DFT results

Calculations on Li$_{\mathrm{Zn}}$ in VAlZn$_2$N$_4$ (Pc) with the study of a defect (r2SCAN, against HSE06's band edges, with one trapped carrier's self-interaction removed) yield a formation energy of the defect with the Fermi level at mid-gap, under growth conditions that favour it of 0.91 eV.

Calculations on Fe$_{\mathrm{Al}}$ in AlInCu$_2$SeS$_3$ (P1) with the study of a defect (r2SCAN, against HSE06's band edges) yield a formation energy of the defect with the Fermi level at mid-gap, under growth conditions that favour it of 0.08 eV and an E$_{form}$ (lowest-energy defect site, midgap E$_F$, growth conditions favouring the defect) of 0.08 eV.

With the study of a defect (r2SCAN+rVV10, against HSE06's band edges), we obtain for Ge on P's site in AgP15 (P-1) a formation energy of the defect with the Fermi level at mid-gap, under growth conditions that favour it of 0.41 eV.

Calculations on Cl$_{\mathrm{i}}$ in WSn$_3$O$_6$ (C2/c) with the study of a defect (r2SCAN+rVV10, against HSE06's band edges) yield a formation energy of the defect with the Fermi level at mid-gap, under growth conditions that favour it of 1.65 eV and an interstitial formation energy at mid-gap (elemental reference) of -0.18 eV.